DFT results

ordered AlP0.5Sb0.5 (P3m1), (0001) plane strained biaxially by +2% by DFT (r2SCAN) → relative change in the (0001) interplanar spacing -0.820 %
hcp Ru (P63/mmc), -0.8% biaxial strain in the (0001) plane by DFT (r2SCAN) → relative change in the (0001) interplanar spacing 0.467 %
Mo4S3SeTe4 (P3m1), (0001) plane strained biaxially by +0.8% by r²SCAN+rVV10 → relative change in the (0001) interplanar spacing -0.393 %
BaTiAs2O8 (P-3), (0001) plane strained biaxially by +1.5% by hybrid DFT (HSE06) → relative change in the (0001) interplanar spacing -1.459 %
Hf2TiW3C2 (P3m1), (0001) plane strained biaxially by +2.25% by DFT (r2SCAN) → relative change in the (0001) interplanar spacing -1.453 %
Hg3Zn3Se4Te2 (P3m1), (0001) plane strained biaxially by +1% by DFT (r2SCAN) → relative change in the (0001) interplanar spacing -0.764 %
TaMo3Se8 (P-6m2), (0001) plane strained biaxially by +0.8% by r²SCAN+D3(BJ) → relative change in the (0001) interplanar spacing -0.327 %
Pt2Cu3 (R-3m), (0001) plane strained biaxially by -2.4% by DFT (r2SCAN) → relative change in the (0001) interplanar spacing 2.138 %